According to HSE06, Cu2AuVSe4 (space group P-42m) has a computed bandgap of 1.39 eV.